According to G0W0 with the Bethe-Salpeter equation (from r2SCAN), Mg2BeSi3N6 (Pna21) has a lowest direct excitonic transition energy from G₀W₀ and the Bethe–Salpeter equation of 6.80 eV and a calculated electron–hole binding energy counted in the optical gap E$_{opt}$ of 0.44 eV.